{"compound": "CsGaC9Te2", "space_group": "P2/m", "method": "r2SCAN+rVV10", "unit-cell volume [Å³]": 575.1, "number of formula units Z": 2}
{"compound": "InLa2Sc", "space_group": "P2_1/m, #11", "method": "r2SCAN", "unit-cell volume (Z = 2) [Å³]": 246.6}
{"compound": "AlB6P7", "space_group": "R3, #146", "method": "r2SCAN", "unit-cell volume (hexagonal axes, Z = 3) [Å³]": 535.5}
{"compound": "F9Mg2Tl3V", "space_group": "P-3m1, #164", "method": "r2SCAN+U", "unit-cell volume (15 atoms) [Å³]": 208.9, "volume per atom [Å³]": 13.93}
{"compound": "Ge3Mn2Ni3", "space_group": "P6_3/mcm, #193", "method": "r2SCAN", "unit-cell volume (Z = 2) [Å³]": 223.0}
{"compound": "MnSe4Si", "space_group": "C2/m, #12", "method": "optPBE-vdW", "unit-cell volume [Å³]": 268.0, "number of formula units Z": 2}
{"compound": "Hf8Ni9Sn8", "space_group": "P-4m2, #115", "method": "r2SCAN", "unit-cell volume (25 atoms) [Å³]": 453.5}
{"compound": "Al6Au3Co", "space_group": "P3m1, #156", "method": "r2SCAN", "unit-cell volume (10 atoms) [Å³]": 162.7}
{"compound": "Cu2InO4Sc", "space_group": "C2/m, #12", "method": "LDA", "unit-cell volume [Å³]": 204.8, "number of atoms in the cell": 16, "volume per atom [Å³]": 12.80}
{"compound": "TiNbSi4", "space_group": "F222", "method": "MACE-MPA-0 (machine-learned potential)", "unit-cell volume (Z = 4) [Å³]": 347.9, "volume per atom [Å³]": 14.50}
{"compound": "O6Re2Tc", "space_group": "P-31m, #162", "method": "r2SCAN+U", "unit-cell volume [Å³]": 95.22, "number of atoms in the cell": 9}
{"compound": "C2CaO6Sr", "space_group": "P-1, #2", "method": "r2SCAN", "unit-cell volume (20 atoms) [Å³]": 256.6}
{"compound": "Ag2AlBSe4", "space_group": "I-4, #82", "method": "PET-OMAD-S (machine-learned potential)", "unit-cell volume (Z = 2) [Å³]": 340.9}
{"compound": "CePt2Zn3", "space_group": "P6/mmm", "method": "PET-OMat-S (machine-learned potential)", "unit-cell volume [Å³]": 108.1, "number of atoms in the cell": 6}
{"compound": "OS4Sr5", "space_group": "I4, #79", "method": "r2SCAN+rVV10", "unit-cell volume [Å³]": 506.6, "number of atoms in the cell": 20}
{"compound": "C6Na2Ta5", "space_group": "R-3m, #166", "method": "r2SCAN", "unit-cell volume (hexagonal axes, Z = 3) [Å³]": 513.6, "volume per atom [Å³]": 13.17}
{"compound": "Al2N3Sc", "space_group": "I-4m2, #119", "method": "PBEsol", "unit-cell volume [Å³]": 140.0, "number of atoms in the cell": 12}
{"compound": "AgSe3", "space_group": "P4/mmm, #123", "method": "PBE+D3(BJ)", "unit-cell volume (4 atoms) [Å³]": 85.95, "volume per atom [Å³]": 21.49}
{"compound": "indium phosphate (InPO4)", "space_group": "I4_1/amd, #141", "method": "MS2", "unit-cell volume [Å³]": 264.3, "number of formula units Z": 4}
{"compound": "GePb4Te5", "space_group": "I4, #79", "method": "r2SCAN", "unit-cell volume (20 atoms) [Å³]": 674.1}
{"compound": "Pb3Se4Tl", "space_group": "Pm-3m, #221", "method": "r2SCAN", "unit-cell volume [Å³]": 232.2, "number of atoms in the cell": 8}
{"compound": "Na3NpO4(OH)2", "space_group": "Fdd2", "method": "r2SCAN", "unit-cell volume (96 atoms) [Å³]": 1214}
{"compound": "Sr2NbSbO6", "space_group": "R-3", "method": "r2SCAN", "unit-cell volume (hexagonal axes) [Å³]": 430.2, "number of formula units Z": 3}
{"compound": "CKNb2Te2", "space_group": "P-3m1, #164", "method": "r2SCAN", "unit-cell volume [Å³]": 127.4, "number of atoms in the cell": 6}
{"compound": "Li4P2Sr", "space_group": "R-3m, #166", "method": "SCAN+rVV10", "remark": "doubtful: the cell isn't fully relaxed", "unit-cell volume (hexagonal axes, 21 atoms) [Å³]": 369.0, "volume per atom [Å³]": 17.57}
{"compound": "BaCaMg2", "space_group": "C2/m", "method": "HISS+SOC", "unit-cell volume [Å³]": 297.2, "number of formula units Z": 2, "volume per atom [Å³]": 37.15}
{"compound": "GeSi7W4", "space_group": "Imm2, #44", "method": "HSE06", "unit-cell volume (24 atoms) [Å³]": 325.4}
{"compound": "Sr2SiS4", "space_group": "Ama2", "method": "SevenNet-0 (machine-learned potential)", "unit-cell volume [Å³]": 721.9, "number of atoms in the cell": 28}
{"compound": "Bi3Cu2Ge2P", "space_group": "C2, #5", "method": "PBEsol", "unit-cell volume [Å³]": 410.0, "number of atoms in the cell": 16}
{"compound": "Al5PtNi2", "space_group": "I4/mmm", "method": "PBEsol", "unit-cell volume (Z = 2) [Å³]": 211.9}
{"compound": "Rb2NiPdF6", "space_group": "I4/mmm", "method": "r2SCAN+U", "unit-cell volume (40 atoms) [Å³]": 586.0}
{"compound": "thallium metavanadate (TlVO3)", "space_group": "R3m, #160", "method": "PET-OMat-S (machine-learned potential)", "unit-cell volume (hexagonal axes) [Å³]": 209.4, "number of formula units Z": 3}